DFT results

HSE run on NaLiCuF6 [P312] (remark: another spin order may be lower) finished: magnetic moment per formula unit = 1.00 μB
rev-vdW-DF2 run on AgTe [Pmmn] finished: magnetic moment = 0.00 μB per formula unit
HSE run on PbMo6O12 [I4/m] finished: net magnetic moment = 0.00 μB/formula unit
r²SCAN run on A15 Zr3Au finished: total magnetic moment = 0.00 μB per formula unit
r2SCAN+rVV10 run on A15 Mo3Pt [Pm-3n] finished: net moment per formula unit = 0.00 μB
GGA-PBEsol run on Fe2Rh6Al3Ga [I4mm] (remark: another spin order may be lower) finished: magnetic moment per formula unit = 8.24 μB
r2SCAN+rVV10 run on NaLiAl3SbTe4 [Amm2] finished: net magnetic moment = 0.00 μB/formula unit
r2SCAN+U run on GaMo7Si15PO48 [P1] (remark: the magnetic order is undecided) finished: total magnetic moment = 10.00 μB/formula unit
r²SCAN run on CrMnOsGa [F-43m] finished: net moment per formula unit = 0.07 μB
GGA-PBEsol run on IrPd2BiSbTe [Pnma] finished: total magnetic moment per formula unit = 0.00 μB
r²SCAN run on CsCl-type ScMg (remark: the magnetic order is undecided) finished: net magnetic moment = 0.00 μB/formula unit
PBE+D3 run on LaTi2Al20 [Fd-3m] finished: net moment = 0.00 μB/formula unit
optB86b-vdW run on Co2CuAl2 [Cm] (remark: another spin order may be lower) finished: magnetic moment per formula unit = 1.42 μB
r²SCAN run on SmRh [Pm-3m] (remark: 4f moments left out) finished: magnetic moment per formula unit = 0.00 μB
HSE run on Fe4IrRhSi2 [P-4m2] (remark: another spin order may be lower) finished: total magnetic moment per formula unit = 11.45 μB
r2SCAN+rVV10 run on LiCaUS4 [Imma] finished: magnetic moment per formula unit = 0.00 μB